First-principles data

1L-PtSe2/cadmium(0001) interface by r2SCAN+rVV10 with HSE06 band edges (remark: this method failed a lab check: a barrier's change between two contacts, against spectra) → n-type barrier height 0.554 eV, p-type barrier height 1.187 eV
Fd-3m Ge(110) on Fd-3m ZnAl2S4(110) by r2SCAN+rVV10 with HSE06 band edges → valence band offset E_v(Ge) − E_v(ZnAl2S4) 2.37 eV, conduction band offset E_c(Ge) − E_c(ZnAl2S4) -0.37 eV
Pm-3m CuAu3(111) on P-6m2 GaSe(0001) by r2SCAN+rVV10 with HSE06 band edges (remark: this method failed a lab check: a barrier's change between two metals on one substrate) → n-type barrier height 0.59 eV, p-type barrier height 1.19 eV
TaOF2 (space group P4/mmm) by r2SCAN (remark: doubtful: two programs disagree under PBEsol) → 589 nm reflectivity 82.38 %, k (589 nm) 1.093